DFT results

At the DFT-r2SCAN level, the (010) surface of Mn2CoGe (Imm2) (ending in Mn2CoGe over Mn2CoGe) shows a local magnetic moment of the topmost Mn atoms of 3.95 μB and a local magnetic moment of the topmost Co atoms of 1.62 μB.
At the DFT-r2SCAN level, MnSiSm(103) (P4/nmm, tetragonal) (Si-terminated, with Sm, Mn and Si beneath) (remark: 4f moments left out) shows a local magnetic moment of the topmost Mn atoms of 3.66 μB.
At the DFT-r2SCAN level, Ag2F6La(20-1) (C2/m, monoclinic) (F-terminated, with Ag, F and F beneath) shows a local magnetic moment of the topmost Ag atoms of 0.34 μB.
According to DFT-r2SCAN, hcp holmium(0001) (Ho-terminated, with Ho beneath) (remark: 4f moments left out) has a local magnetic moment of the topmost Ho atoms of 0.17 μB.
At the DFT-r2SCAN level, F6RhSr(10-1) (P-1, triclinic) (F-terminated, with F, F and SrRh beneath) shows a local magnetic moment of the topmost Rh atoms of 0.58 μB.
According to DFT-r2SCAN, AuBa2CoN(100) (P4/mmm, tetragonal) (terminated by a half layer of BaAu, with BaCoN beneath) has a local magnetic moment of the topmost Co atoms of 1.42 μB.
At the DFT-r2SCAN level, CaO6Ru2(10-11) (P-31m, trigonal) (terminated by a half layer of Ca, with O beneath) shows a local magnetic moment of the topmost Ru atoms of 0.23 μB.
According to DFT-r2SCAN, the (10-11) surface of CaMn2As2 (P-3m1) (ending in Mn over As) has a local magnetic moment of the topmost Mn atoms of 4.07 μB.